{"compound": "CsVH2Br8", "space_group": "P-1", "method": "r2SCAN+rVV10", "electron effective mass for density of states calculations [m₀]": 5.5, "effective density of states for electrons at T = 300 K [cm^-3]": 3.2e+20, "energy offset of the second conduction band from the first [eV]": 0.03, "effective mass of a hole (m*_h) [m₀]": 2.3, "hole DOS mass m_dh [m₀]": 3.7, "N_v at 300 K [cm^-3]": 1.8e+20}
{"compound": "C16H28N2O4", "space_group": "P-1", "method": "r2SCAN+rVV10", "electron effective mass for density of states calculations [m₀]": 15, "effective density of states for electrons at T = 300 K [cm^-3]": 1.4e+21, "energy offset of the second conduction band from the first [eV]": 0.60, "effective mass of a hole (m*_h) [m₀]": 42, "hole DOS mass m_dh [m₀]": 15, "N_v at 300 K [cm^-3]": 1.5e+21}
{"compound": "K2N2Si", "space_group": "#72", "method": "DFT-r2SCAN", "electron effective mass for density of states calculations [m₀]": 0.41, "effective density of states for electrons at T = 300 K [cm^-3]": 6.6e+18, "energy offset of the second conduction band from the first [eV]": 1.90, "effective mass of a hole (m*_h) [m₀]": 1.6, "hole DOS mass m_dh [m₀]": 2.1, "N_v at 300 K [cm^-3]": 7.5e+19}
{"compound": "C8H9BrF3NO", "space_group": "#1", "method": "r2SCAN+rVV10", "electron effective mass for density of states calculations [m₀]": 4.3, "effective density of states for electrons at T = 300 K [cm^-3]": 2.3e+20, "energy offset of the second conduction band from the first [eV]": 0.05, "effective mass of a hole (m*_h) [m₀]": 13, "hole DOS mass m_dh [m₀]": 11, "N_v at 300 K [cm^-3]": 9.6e+20}
{"compound": "K3Y2PuO6", "space_group": "C2/m", "method": "DFT-r2SCAN", "electron effective mass for density of states calculations [m₀]": 13, "effective density of states for electrons at T = 300 K [cm^-3]": 1.2e+21, "separation between the lowest conduction band and the next one of the same spin [eV]": 0.05, "hole DOS mass m_dh [m₀]": 23, "N_v at 300 K [cm^-3]": 2.8e+21, "spacing between the uppermost valence band and the next one of like spin [eV]": 0.00}
{"compound": "Cs3As", "space_group": "P63cm", "method": "r2SCAN+rVV10", "electron effective mass for density of states calculations [m₀]": 0.25, "effective density of states for electrons at T = 300 K [cm^-3]": 3.2e+18, "energy offset of the second conduction band from the first [eV]": 0.64, "effective mass of a hole (m*_h) [m₀]": 3.5, "hole DOS mass m_dh [m₀]": 9.3, "N_v at 300 K [cm^-3]": 7.2e+20}
{"compound": "K3NaO9Pu2", "space_group": "#164", "method": "DFT-r2SCAN", "electron effective mass for density of states calculations [m₀]": 8.3, "effective density of states for electrons at T = 300 K [cm^-3]": 6e+20, "separation between the lowest conduction band and the next one of the same spin [eV]": 0.00, "effective mass of a hole (m*_h) [m₀]": 3.6, "hole DOS mass m_dh [m₀]": 8.8, "N_v at 300 K [cm^-3]": 6.5e+20}
{"compound": "ordered K0.5Na0.5LaBr4", "space_group": "#10", "method": "r2SCAN+rVV10", "electron effective mass for density of states calculations [m₀]": 22, "effective density of states for electrons at T = 300 K [cm^-3]": 2.7e+21, "energy offset of the second conduction band from the first [eV]": 0.05, "effective mass of a hole (m*_h) [m₀]": 13, "hole DOS mass m_dh [m₀]": 16, "N_v at 300 K [cm^-3]": 1.6e+21}